{"formula": "LaScRuO6", "sg": "P312", "xc": "DFT-r2SCAN", "d ln M/d ln V": 0.07, "bulk modulus [GPa]": 131}
{"formula": "A15 V3Ge", "sg": "Pm-3n", "xc": "DFT-r2SCAN", "d ln M/d ln V": -1.94}
{"formula": "CoNi3", "sg": "P63/mmc", "xc": "DFT-r2SCAN", "d ln M/d ln V": 0.53, "bulk modulus [GPa]": 220}
{"formula": "V4GaSn", "sg": "P4/mmm", "xc": "DFT-r2SCAN", "d ln M/d ln V": 3.13, "bulk modulus [GPa]": 115}
{"formula": "Ni9Sb2As", "sg": "P4/mmm", "xc": "DFT-r2SCAN", "d ln M/d ln V": 21.7, "bulk modulus [GPa]": 187}
{"formula": "Zr2PtAuAl2", "sg": "P-6m2", "xc": "DFT-r2SCAN", "d ln M/d ln V": -0.92, "bulk modulus [GPa]": 139}
{"formula": "La12ScSn3", "sg": "P4/mmm", "xc": "DFT-r2SCAN", "d ln M/d ln V": 5.91, "bulk modulus [GPa]": 38.0}
{"formula": "Co4Rh", "sg": "I4/m", "xc": "DFT-r2SCAN", "d ln M/d ln V": 0.41, "bulk modulus [GPa]": 210}
{"formula": "TaCrP", "sg": "P-62m", "xc": "DFT-r2SCAN", "d ln M/d ln V": 3.80, "bulk modulus [GPa]": 215}
{"formula": "TiCrNi6", "sg": "P-6m2", "xc": "DFT-r2SCAN", "d ln M/d ln V": 1.40, "bulk modulus [GPa]": 204}
{"formula": "Sc5P3", "sg": "P63/mcm", "xc": "DFT-r2SCAN", "d ln M/d ln V": 1.28, "bulk modulus [GPa]": 104}
{"formula": "TiFe4Pd", "sg": "F-43m", "xc": "DFT-r2SCAN", "d ln M/d ln V": 0.82, "bulk modulus [GPa]": 157}
{"formula": "Ba2ZnAl2", "sg": "Immm", "xc": "DFT-r2SCAN", "d ln M/d ln V": -0.60, "bulk modulus [GPa]": 27.3}
{"formula": "Hf3Zr3FeAl2", "sg": "P-62m", "xc": "DFT-r2SCAN", "d ln M/d ln V": 4.12}
{"formula": "Ag4BiF8", "sg": "R-3m", "xc": "DFT-r2SCAN", "d ln M/d ln V": 0.03, "bulk modulus [GPa]": 25.4}
{"formula": "TiVZn6", "sg": "P4/mmm", "xc": "DFT-r2SCAN", "d ln M/d ln V": 3.03, "bulk modulus [GPa]": 107}
{"formula": "Fe2Pd7Pt2", "sg": "P-1", "xc": "DFT-r2SCAN", "d ln M/d ln V": 0.18, "bulk modulus [GPa]": 196}
{"formula": "Ni5RuPt4", "sg": "P4/mmm", "xc": "DFT-r2SCAN", "d ln M/d ln V": 1.39, "bulk modulus [GPa]": 243}
{"formula": "TiVO3", "sg": "R3c", "xc": "r2SCAN+U", "d ln M/d ln V": 0.54, "bulk modulus [GPa]": 195}
{"formula": "HfCr2Pt9", "sg": "P4/mmm", "xc": "DFT-r2SCAN", "d ln M/d ln V": 0.80, "bulk modulus [GPa]": 239}
{"formula": "Ca2MnO3", "sg": "Immm", "xc": "r2SCAN+U", "d ln M/d ln V": 0.10, "bulk modulus [GPa]": 128}
{"formula": "Sr2FeHfO6", "sg": "P4/mmm", "xc": "r2SCAN+U", "d ln M/d ln V": 0.28, "bulk modulus [GPa]": 166}
{"formula": "Hf2MoCr3", "sg": "R-3m", "xc": "DFT-r2SCAN", "d ln M/d ln V": 9.59, "bulk modulus [GPa]": 101}
{"formula": "MnIr3Al2", "sg": "P4/mmm", "xc": "DFT-r2SCAN", "d ln M/d ln V": 0.38, "bulk modulus [GPa]": 236}